DFT results

When the (100) surface of Ag2CdGeTe2Se2 [C2] is calculated with r2SCAN (remark: on (100), next to Ag and Se), the r²SCAN barrier height E_b for dissociative chemisorption of gaseous H2 is 1.636 eV, the E_FS(H2 dissociation, adjacent fragments, r²SCAN) is 1.49 eV and the r2SCAN saddle-point energy for H2 dissociation is 1.64 eV.
When the (100) surface of In4As3P [P-43m] is calculated with r2SCAN (remark: on (100), next to In), the r²SCAN barrier height E_b for dissociative chemisorption of gaseous H2 is 0.957 eV and the r2SCAN saddle-point energy for H2 dissociation is 0.96 eV.